First-principles data

r²SCAN predicts that FeNi3Rh in Cmcm has a distance between nearest nickel atoms of 2.45 Å, a NN Fe–Ni separation of 2.47 Å and a NN Fe–Rh separation of 2.54 Å.
r2SCAN+rVV10 gives the cesium yttrium plutonium selenide Cs3YPu2Se6 in C2/m, monoclinic a net spin moment of 0.00 μB per atom.